Calculated properties

[r²SCAN] LaPdAgSn2 (P4/nmm, #129): second-order elastic constant C11 = 134 GPa, second-order elastic constant C12 = 48.3 GPa, second-order elastic constant C13 = 76.8 GPa, second-order elastic constant C33 = 118 GPa, second-order elastic constant C44 = 34.6 GPa, second-order elastic constant C66 = 29.8 GPa
[r2SCAN+U+rVV10] NiCo2O6 (C2/m, #12): second-order elastic constant C46 = 59.2 GPa